Task: estimate the DFT (r2SCAN) result for Zr3Cu4Zn4 in C2/m.
Answer: N(EF) 0.66 per eV per atom

Q: What does r²SCAN+rVV10 give for InNbF8 in P422?
A: The atomic volume is 11.8 A^3/atom.

Task: estimate the DFT (r2SCAN) result for K3AgCu2F9 in P-3m1.
Answer: atomic volume 14.0 A^3/atom

Task: estimate the DFT (r2SCAN) result for Fr3RuH7 in Fmm2.
Answer: principal EFG component Vzz at the Ru site -9.47 ×10²¹ V/m², Ru-site field-gradient asymmetry parameter 0.05, Ru quadrupolar coupling magnitude 105 MHz and max. NQR freq. (Ru) 31.6 MHz

Q: What does hybrid DFT (HSE06) give for V2SnS4Se2 in P3m1?
A: The computed bandgap is 0.00 eV.

Task: estimate the r²SCAN+rVV10 shifted to the HSE06 gap result for C10H17BN4O5 in P2_1.
Answer: n (E ∥ b, λ = 589 nm) 1.59, refractive index at 589 nm at 34° to the c axis 1.69 and index of refraction at 589 nm along a principal axis tilted 38° from a 1.80

Task: estimate the DFT (r2SCAN) result for the (112) surface of MoFe2B4 in Immm (ending in B over FeB).
Answer: azimuthally averaged tensile surface stress 2.9 N/m

Task: estimate the DFT (r2SCAN) result for ordered Zr0.5Ti0.5Si2 in Amm2.
Answer: ε1 at 633 nm 11 and imaginary permittivity ε″ at 633 nm 24

Q: What does DFT (r2SCAN) give for Rb2LiGa3F12 in R-3m?
A: The electron band mass is 0.57 m0.

Q: What does DFT (r2SCAN) give for rhombohedral LaGaO3 in R-3c?
A: The aa component of the lattice thermal conductivity tensor at 300 K (BTE with r2SCAN force constants) is 3.13 W m⁻¹ K⁻¹, the b-axis lattice thermal conductivity at 300 K from the Boltzmann transport equation with r2SCAN is 3.13 W m⁻¹ K⁻¹, the c-axis lattice thermal conductivity at 300 K from the Boltzmann transport equation with r2SCAN is 4.02 W m⁻¹ K⁻¹, the phonon mean free path at 50% cumulative lattice thermal conductivity at 300 K (BTE, r2SCAN) is 2.8 nm, the average lattice thermal conductivity κL at 300 K without isotope scattering (Boltzmann transport equation, r2SCAN) is 3.43 W m⁻¹ K⁻¹ and the four-phonon scattering rate of heat-carrying phonons normalized to their total rate at 300 K (Boltzmann equation, r2SCAN functional) is 18.0 %.

Q: What does DFT (r2SCAN) give for Hf4CoP in P4/mcc?
A: The width of the hyperbolic region is 0.00 eV and the mean imaginary part of the interband dielectric function from 800 to 2500 nm is 45.

Task: estimate the hybrid DFT (HSE06) result for ZnIn2GeO6 in R3 (-0.8% uniaxial strain along [0001]).
Answer: computed minimum vertical band gap 3.394 eV, energy difference ΔE with respect to the unstrained lattice 0.511 meV per atom and uniaxial stress σ (positive in tension) -1.473 GPa

Task: estimate the DFT (r2SCAN) result for Ga2Ti2O7 in P2_1/c.
Answer: modulus of rigidity 30 GPa and Young modulus 80 GPa

Q: What does DFT (r2SCAN) give for MgCo6Ge6 in P6/mmm (remark: has imaginary modes)?
A: The most negative phonon frequency is -101 cm⁻¹ and the high-frequency edge of the phonon DOS is 372 cm⁻¹.

Task: estimate the r²SCAN with HSE06 band edges result for a Ru interstitial defect in ceria (ceric oxide) in Fm-3m (remark: further charges may be stable).
Answer: photoluminescence linewidth at 300 K for recombination of a valence-band hole with the defect in charge state +3 0.61 eV

Q: What does DFT (r2SCAN) give for a dilute P solute in Ag in Fm-3m (remark: it replaces Ag)?
A: The solution energy E_sol (elemental solute reference) is 0.75 eV, the enthalpy of dissolution per solute atom at saturation is 0.82 eV, the solute relaxation volume is -1.2 Å³ per solute atom and the maximum binding energy between the solute and a neighbouring vacancy is 0.16 eV.